Simulation summary

FeGeNi<sub>2</sub> [#11] by DFT (r2SCAN) => unscreened plasma frequency 3.59 eV, Fermi-surface rms average of v<sub>F</sub> 3.04 ×10⁵ m/s, resistivity–mean free path product (ρλ) 12.3 ×10⁻¹⁶ Ω m², lowest plasma frequency ω<sub>p</sub> 1.68 eV, maximum plasma frequency 5.11 eV, ρλ along the most favorable axis 6.09 ×10⁻¹⁶ Ω m²
Dy<sub>2</sub>MgSi<sub>2</sub> [#127] by DFT (r2SCAN) => unscreened plasma frequency 2.74 eV, Fermi-surface rms average of v<sub>F</sub> 4.68 ×10⁵ m/s, resistivity–mean free path product (ρλ) 32.1 ×10⁻¹⁶ Ω m², lowest plasma frequency ω<sub>p</sub> 2.41 eV, maximum plasma frequency 3.29 eV, ρλ along the most favorable axis 21.0 ×10⁻¹⁶ Ω m²
Ce<sub>2</sub>HfN<sub>5</sub>V [#36] by DFT (r2SCAN) => unscreened plasma frequency 1.44 eV, Fermi-surface rms average of v<sub>F</sub> 1.38 ×10⁵ m/s, resistivity–mean free path product (ρλ) 41.5 ×10⁻¹⁶ Ω m², lowest plasma frequency ω<sub>p</sub> 0.54 eV, maximum plasma frequency 1.95 eV, ρλ along the most favorable axis 21.6 ×10⁻¹⁶ Ω m²
Al<sub>3</sub>AuNiRhZr<sub>3</sub> [#174] by DFT (r2SCAN) => unscreened plasma frequency 2.95 eV, Fermi-surface rms average of v<sub>F</sub> 4.71 ×10⁵ m/s, resistivity–mean free path product (ρλ) 27.5 ×10⁻¹⁶ Ω m², lowest plasma frequency ω<sub>p</sub> 0.73 eV, maximum plasma frequency 5.01 eV, ρλ along the most favorable axis 9.66 ×10⁻¹⁶ Ω m²
Ni<sub>3</sub>PdSb<sub>4</sub>Sr<sub>2</sub> [#115] by DFT (r2SCAN) => unscreened plasma frequency 3.97 eV, Fermi-surface rms average of v<sub>F</sub> 4.71 ×10⁵ m/s, resistivity–mean free path product (ρλ) 16.0 ×10⁻¹⁶ Ω m², lowest plasma frequency ω<sub>p</sub> 2.96 eV, maximum plasma frequency 4.38 eV, ρλ along the most favorable axis 13.4 ×10⁻¹⁶ Ω m²
Ca<sub>3</sub>P<sub>2</sub>Pd<sub>4</sub>Sn<sub>2</sub> [#164] by DFT (r2SCAN) => unscreened plasma frequency 3.86 eV, Fermi-surface rms average of v<sub>F</sub> 7.15 ×10⁵ m/s, resistivity–mean free path product (ρλ) 24.0 ×10⁻¹⁶ Ω m², lowest plasma frequency ω<sub>p</sub> 0.89 eV, maximum plasma frequency 4.68 eV, ρλ along the most favorable axis 16.3 ×10⁻¹⁶ Ω m²
Ag<sub>4</sub>InZn [#12] by DFT (r2SCAN) => unscreened plasma frequency 7.47 eV, Fermi-surface rms average of v<sub>F</sub> 12.9 ×10⁵ m/s, resistivity–mean free path product (ρλ) 11.9 ×10⁻¹⁶ Ω m², lowest plasma frequency ω<sub>p</sub> 6.88 eV, maximum plasma frequency 8.21 eV, ρλ along the most favorable axis 9.99 ×10⁻¹⁶ Ω m²
TiTaNbRh [F-43m] by DFT (r2SCAN) => unscreened plasma frequency 4.62 eV, Fermi-surface rms average of v<sub>F</sub> 3.82 ×10⁵ m/s, resistivity–mean free path product (ρλ) 10.3 ×10⁻¹⁶ Ω m²
CuSb [#194] by DFT (r2SCAN) => unscreened plasma frequency 7.66 eV, Fermi-surface rms average of v<sub>F</sub> 9.90 ×10⁵ m/s, resistivity–mean free path product (ρλ) 8.74 ×10⁻¹⁶ Ω m², lowest plasma frequency ω<sub>p</sub> 7.51 eV, maximum plasma frequency 7.94 eV, ρλ along the most favorable axis 7.91 ×10⁻¹⁶ Ω m²
CuGaMg [#74] by DFT (r2SCAN) => unscreened plasma frequency 6.18 eV, Fermi-surface rms average of v<sub>F</sub> 9.50 ×10⁵ m/s, resistivity–mean free path product (ρλ) 13.1 ×10⁻¹⁶ Ω m², lowest plasma frequency ω<sub>p</sub> 5.68 eV, maximum plasma frequency 6.70 eV, ρλ along the most favorable axis 11.0 ×10⁻¹⁶ Ω m²
C<sub>3</sub>Ga<sub>3</sub>Sc<sub>2</sub>V<sub>4</sub> [#15] by DFT (r2SCAN) => unscreened plasma frequency 1.96 eV, Fermi-surface rms average of v<sub>F</sub> 1.86 ×10⁵ m/s, resistivity–mean free path product (ρλ) 26.2 ×10⁻¹⁶ Ω m², lowest plasma frequency ω<sub>p</sub> 1.58 eV, maximum plasma frequency 2.32 eV, ρλ along the most favorable axis 19.4 ×10⁻¹⁶ Ω m²
ZrRh2Zn [P4/mmm] by DFT (r2SCAN) => unscreened plasma frequency 2.80 eV, Fermi-surface rms average of v<sub>F</sub> 3.46 ×10⁵ m/s, resistivity–mean free path product (ρλ) 24.7 ×10⁻¹⁶ Ω m², lowest plasma frequency ω<sub>p</sub> 2.70 eV, maximum plasma frequency 2.85 eV, ρλ along the most favorable axis 22.5 ×10⁻¹⁶ Ω m²
GeNbSc [#139] by DFT (r2SCAN) => unscreened plasma frequency 3.18 eV, Fermi-surface rms average of v<sub>F</sub> 3.08 ×10⁵ m/s, resistivity–mean free path product (ρλ) 16.9 ×10⁻¹⁶ Ω m², lowest plasma frequency ω<sub>p</sub> 2.08 eV, maximum plasma frequency 3.61 eV, ρλ along the most favorable axis 13.2 ×10⁻¹⁶ Ω m²
La<sub>2</sub>Pd<sub>3</sub>Sn<sub>5</sub> [#72] by DFT (r2SCAN) => unscreened plasma frequency 3.01 eV, Fermi-surface rms average of v<sub>F</sub> 4.97 ×10⁵ m/s, resistivity–mean free path product (ρλ) 29.1 ×10⁻¹⁶ Ω m², lowest plasma frequency ω<sub>p</sub> 2.33 eV, maximum plasma frequency 3.43 eV, ρλ along the most favorable axis 22.7 ×10⁻¹⁶ Ω m²
Cu<sub>8</sub>MgZn<sub>2</sub> [#71] by DFT (r2SCAN) => unscreened plasma frequency 7.26 eV, Fermi-surface rms average of v<sub>F</sub> 9.64 ×10⁵ m/s, resistivity–mean free path product (ρλ) 9.43 ×10⁻¹⁶ Ω m², lowest plasma frequency ω<sub>p</sub> 6.92 eV, maximum plasma frequency 7.77 eV, ρλ along the most favorable axis 8.80 ×10⁻¹⁶ Ω m²
NiRuRhIr [R3m] by DFT (r2SCAN) => unscreened plasma frequency 6.10 eV, Fermi-surface rms average of v<sub>F</sub> 4.07 ×10⁵ m/s, resistivity–mean free path product (ρλ) 6.07 ×10⁻¹⁶ Ω m², lowest plasma frequency ω<sub>p</sub> 4.29 eV, maximum plasma frequency 6.83 eV, ρλ along the most favorable axis 4.93 ×10⁻¹⁶ Ω m²
Fe<sub>11</sub>WY [#44] by DFT (r2SCAN) => unscreened plasma frequency 2.44 eV, Fermi-surface rms average of v<sub>F</sub> 2.24 ×10⁵ m/s, resistivity–mean free path product (ρλ) 20.3 ×10⁻¹⁶ Ω m², lowest plasma frequency ω<sub>p</sub> 2.20 eV, maximum plasma frequency 2.56 eV, ρλ along the most favorable axis 18.9 ×10⁻¹⁶ Ω m²
SrNi4P3 [P4/mmm] by DFT (r2SCAN) => unscreened plasma frequency 4.65 eV, Fermi-surface rms average of v<sub>F</sub> 4.58 ×10⁵ m/s, resistivity–mean free path product (ρλ) 10.7 ×10⁻¹⁶ Ω m², lowest plasma frequency ω<sub>p</sub> 1.96 eV, maximum plasma frequency 5.53 eV, ρλ along the most favorable axis 7.66 ×10⁻¹⁶ Ω m²
In<sub>2</sub>Pd<sub>2</sub>Y [#11] by DFT (r2SCAN) => unscreened plasma frequency 3.52 eV, Fermi-surface rms average of v<sub>F</sub> 5.30 ×10⁵ m/s, resistivity–mean free path product (ρλ) 22.3 ×10⁻¹⁶ Ω m², lowest plasma frequency ω<sub>p</sub> 2.38 eV, maximum plasma frequency 4.11 eV, ρλ along the most favorable axis 17.1 ×10⁻¹⁶ Ω m²
Ag<sub>2</sub>AlZn [#8] by DFT (r2SCAN) => unscreened plasma frequency 7.56 eV, Fermi-surface rms average of v<sub>F</sub> 12.4 ×10⁵ m/s, resistivity–mean free path product (ρλ) 11.1 ×10⁻¹⁶ Ω m², lowest plasma frequency ω<sub>p</sub> 7.36 eV, maximum plasma frequency 7.93 eV, ρλ along the most favorable axis 10.3 ×10⁻¹⁶ Ω m²
Bi<sub>2</sub>CaIrO<sub>8</sub> [#65] by DFT (r2SCAN) => unscreened plasma frequency 0.78 eV, Fermi-surface rms average of v<sub>F</sub> 2.02 ×10⁵ m/s, resistivity–mean free path product (ρλ) 181 ×10⁻¹⁶ Ω m², lowest plasma frequency ω<sub>p</sub> 0.70 eV, maximum plasma frequency 0.88 eV, ρλ along the most favorable axis 172 ×10⁻¹⁶ Ω m²
Pt<sub>2</sub>Zn [#12] by DFT (r2SCAN) => unscreened plasma frequency 4.55 eV, Fermi-surface rms average of v<sub>F</sub> 4.78 ×10⁵ m/s, resistivity–mean free path product (ρλ) 12.5 ×10⁻¹⁶ Ω m², lowest plasma frequency ω<sub>p</sub> 4.19 eV, maximum plasma frequency 4.74 eV, ρλ along the most favorable axis 11.6 ×10⁻¹⁶ Ω m²
Ti2WCo [P4/mmm] by DFT (r2SCAN) => unscreened plasma frequency 4.92 eV, Fermi-surface rms average of v<sub>F</sub> 4.52 ×10⁵ m/s, resistivity–mean free path product (ρλ) 9.58 ×10⁻¹⁶ Ω m², lowest plasma frequency ω<sub>p</sub> 3.38 eV, maximum plasma frequency 5.54 eV, ρλ along the most favorable axis 7.57 ×10⁻¹⁶ Ω m²
Pd<sub>9</sub>ScTi<sub>2</sub> [#123] by DFT (r2SCAN) => unscreened plasma frequency 3.26 eV, Fermi-surface rms average of v<sub>F</sub> 6.39 ×10⁵ m/s, resistivity–mean free path product (ρλ) 31.2 ×10⁻¹⁶ Ω m², lowest plasma frequency ω<sub>p</sub> 3.13 eV, maximum plasma frequency 3.32 eV, ρλ along the most favorable axis 30.5 ×10⁻¹⁶ Ω m²